Calculated properties

formula; symmetry; theory; result
AgZn3Cd6Sr; P-6m2, No. 187; PET-OMat-S (machine-learned potential); "unit-cell volume 246.5 Å³; number of atoms in the cell 11"
ScCu2Sb2O4Se2; I4/mmm, No. 139; r2SCAN+rVV10; unit-cell volume (22 atoms) 329.8 Å³
ordered Ta0.5Nb0.5Ni2; P-3m1, No. 164; PET-OMat-S (machine-learned potential); "cell volume V 155.2 Å³; number of atoms in the cell 12; volume per atom 12.93 Å³"
Al2MnI2Cl6; C2/m, No. 12; r2SCAN+U+rVV10; unit cell volume (22 atoms) 689.7 Å³
zincblende GeC; F-43m, No. 216; SevenNet-0 (machine-learned potential); unit cell volume (8 atoms) 97.40 Å³
Ir3AlPb2I2; Imm2; rev-vdW-DF2; "volume of the conventional unit cell 391.0 Å³; number of atoms in the cell 16"
WGe2; I4/mmm, No. 139; PET-OMAD-S (machine-learned potential); "conventional cell volume 89.42 Å³; number of atoms in the cell 6"
Sc6BSnSi; P-6, No. 174; BLYP; "cell volume V 187.3 Å³; number of atoms in the cell 9"
CrScS3; R3c, No. 161; r²SCAN; "cell volume (hexagonal axes) 572.1 Å³; number of formula units Z 6"
Zn5MgCa6; Cmmm, No. 65; r²SCAN; "volume of the unit cell 610.3 Å³; number of formula units Z 2"
InNa5S4; P-421c, No. 114; r²SCAN; "conventional cell volume 498.6 Å³; number of formula units Z 2; volume per atom 24.93 Å³"
Mo2NbTaP4; Amm2, No. 38; HSE06; unit cell volume (16 atoms) 237.5 Å³
V8TiHf3; Cm, No. 8; r²SCAN; "volume of the conventional unit cell 390.5 Å³; number of formula units Z 2"
AgI; Fm-3m; LDA; "unit-cell volume 205.2 Å³; number of formula units Z 4"
PbAg2BeSe4; I-4, No. 82; r²SCAN; "conventional cell volume 404.3 Å³; number of atoms in the cell 16; volume per atom 25.27 Å³"
Pd5As3; C2/c, No. 15; r2SCAN+rVV10; unit cell volume (32 atoms) 519.7 Å³
Co3Ir3W2; Pm, No. 6; PET-OMat-S (machine-learned potential); "unit cell volume 106.5 Å³; number of atoms in the cell 8; volume per atom 13.32 Å³"
ZnAgAl; P-6m2, No. 187; vdW-DF3-opt2; "cell volume V (3 atoms) 49.44 Å³; volume per atom 16.48 Å³"
CsC2O2; C2/m, No. 12; r²SCAN; "volume of the unit cell 377.0 Å³; number of atoms in the cell 20"
SnAuNi2; Fm-3m, No. 225; r²SCAN; "unit cell volume 230.7 Å³; number of formula units Z 4"
Cs2GeI6; Fm-3m, No. 225; MACE-MPA-0+D3(BJ) (machine-learned potential); "unit-cell volume 1495 Å³; number of formula units Z 4"
Zr2GeC MAX phase; -; r²SCAN; volume of the conventional unit cell (Z = 2) 132.5 Å³
GaLa3C; Pm-3m, No. 221; HSE06; unit-cell volume (Z = 1) 140.4 Å³
Y3Pd3Ag2; P63/mcm; r²SCAN; volume of the conventional unit cell (16 atoms) 344.2 Å³
chalcopyrite-type ZnGeP2; -; optB86b-vdW+U; "conventional cell volume (Z = 4) 321.5 Å³; volume per atom 20.10 Å³"
Na3WO3N; Pmn21; r²SCAN; conventional cell volume (16 atoms) 252.2 Å³
PBr4Cl; P-43m; r2SCAN+rVV10; cell volume V (6 atoms) 202.3 Å³
PdHf; P4/nmm, No. 129; MS-B86bl; unit cell volume (4 atoms) 71.85 Å³
GeSiO4; Cc, No. 9; PBE; "volume of the conventional unit cell 386.9 Å³; number of formula units Z 4; volume per atom 16.12 Å³"
Zn3Sn5S7Se; P3m1, No. 156; PET-OMat-S (machine-learned potential); "conventional cell volume 468.9 Å³; number of atoms in the cell 16; volume per atom 29.31 Å³"
AlB2N3; Cc, No. 9; LDA; "cell volume (Z = 4) 208.6 Å³; volume per atom 8.692 Å³"
HgCe; Pm-3m, No. 221; MACE-MPA-0 (machine-learned potential); unit-cell volume (Z = 1) 56.44 Å³